DFT results

* PuNi3-type YNi₃: r2SCAN vibrational entropy (50 K) 9.2 J/(mol K), vibrational entropy (100 K) 38.4 J/(mol K), vibrational entropy (200 K) 90.8 J/(mol K), vibrational entropy (298 K) 127.2 J/(mol K), vibrational entropy (600 K) 194.4 J/(mol K), vibrational entropy (1000 K) 244.8 J/(mol K)
* CeMg₂Si₂ (P4/mmm): r2SCAN energy above hull 0.0 meV/atom, cohesive energy 3.83 eV/atom, states at Fermi level 0.51 per eV per atom, unenhanced Sommerfeld coefficient 6.05 mJ/(mol K²), density 3.89 g/cm³